{"formula": "amorphous Si85Al15 oxynitride with 30% N", "xc": "r²SCAN", "remark": "a learned potential made the glass", "formation energy [eV/atom]": -2.285}
{"formula": "a-Se0.55Ge0.34Sb0.11", "xc": "r2SCAN+D3", "remark": "a learned potential made the glass", "formation energy [eV/atom]": -0.142}